RuNi2Ge in Fm-3m
functional: SevenNet-l3i5 (machine-learned potential)
unit cell volume (16 atoms): 203.0 Å³

CoGe2 in C2/m
functional: r2SCAN meta-GGA
volume of the conventional unit cell: 171.2 Å³
number of atoms in the cell: 12

MnNi in P4/mmm
functional: HSE06 hybrid DFT
conventional cell volume: 25.92 Å³
number of formula units Z: 1

TaRu5Al4 in P4/mmm
functional: GGA-PBEsol
unit cell volume: 137.6 Å³
number of atoms in the cell: 10
volume per atom: 13.76 Å³

MgHgPb2As4 in I-4
functional: GGA-PBEsol
cell volume (16 atoms): 469.9 Å³
volume per atom: 29.37 Å³

Nb3Au2 in I4/mmm
functional: GGA-PBEsol
unit cell volume (Z = 2): 172.5 Å³

CdZnS2 in R3m
functional: AM05
unit cell volume (hexagonal axes): 262.8 Å³
number of atoms in the cell: 12

CdZn3Se4 in I-42m
functional: r2SCAN meta-GGA
volume of the conventional unit cell: 386.1 Å³
number of formula units Z: 2